1. Fe<sub>2</sub>GdSi<sub>2</sub> [I4/mmm, No. 139]: r²SCAN cell volume V 157.8 Å³, number of atoms in the cell 10